Calculated properties

compound	symmetry	functional	result
LiCuSO<sub>4</sub>	I-4	B1WC	conventional cell volume (Z = 2) 167.9 Å³; volume per atom 12.00 Å³
MgCu<sub>2</sub>SiS<sub>2</sub>Se<sub>2</sub>	Fmm2	r²SCAN	cell volume (32 atoms) 644.4 Å³
Ge2HfN4	R3m	PET-OMat-S (machine-learned potential)	unit cell volume (hexagonal axes) 483.5 Å³; number of formula units Z 6
Y<sub>2</sub>Se<sub>2</sub>S	P-1	PBEsol	unit-cell volume 267.9 Å³; number of formula units Z 2